First-principles data

HISS gives HfPt2Cu (I4/mmm) a unit cell volume (8 atoms) of 123.1 Å³.
r²SCAN gives CsAuHg intermetallic (P4/nmm) a unit cell volume (Z = 2) of 212.8 Å³.
EAM (force field) predicts that Co2PtNi5 intermetallic (P4/mmm) has a unit-cell volume (Z = 1) of 89.88 Å³ and a volume per atom of 11.23 Å³.
GGA-PBEsol predicts that bismuth ruthenium aluminum oxide (Bi3RuAl2O9) (P-3m1) has a unit-cell volume of 168.1 Å³ and a number of formula units Z of 1.
r2SCAN+rVV10 gives SrZrBi (P4/nmm) a unit cell volume of 181.7 Å³ and a number of atoms in the cell of 6.
r²SCAN gives potassium thallium chloride (KTlCl4) (I41/a) a conventional cell volume of 738.2 Å³ and a number of atoms in the cell of 24.
PET-OMat-S (machine-learned potential) predicts that PtCdIn intermetallic (P4/nmm) has a conventional cell volume (6 atoms) of 135.4 Å³.
r2SCAN+U gives iron molybdenum oxide (FeMoO3) (C2/m) a volume of the unit cell of 244.4 Å³ and a number of formula units Z of 4.
r2SCAN+rVV10 predicts that Cs2GeSbAs (P-1) has a cell volume (10 atoms) of 385.1 Å³.
MACE-MPA-0 (machine-learned potential) gives SrCr2NiF8 (Cmmm) a volume of the unit cell of 344.0 Å³ and a number of formula units Z of 2.
HISS predicts that TaFe4Cd (F-43m) has a unit-cell volume (24 atoms) of 352.7 Å³.
PET-OMAD-S (machine-learned potential) predicts that palladium magnesium fluoride (PdMgF6) (R-3) has a unit-cell volume (hexagonal axes, Z = 3) of 294.7 Å³.
PET-OMat-S (machine-learned potential) gives ZnIn2TeSe3 (Cm) a cell volume V of 424.4 Å³, a number of atoms in the cell of 14 and a volume per atom of 30.32 Å³.
r²SCAN predicts that Ti2Al intermetallic (P63/mmc) has a unit cell volume (Z = 2) of 98.70 Å³.
r2SCAN+U predicts that gadolinium scandium molybdenum oxide (Gd7ScMo6O30) (R-3) has a conventional cell volume (hexagonal axes) of 1614 Å³, a number of atoms in the cell of 132 and a volume per atom of 12.23 Å³.
r²SCAN gives barium europium oxide (BaEuO2) (R-3m) a unit cell volume (hexagonal axes, 12 atoms) of 219.6 Å³.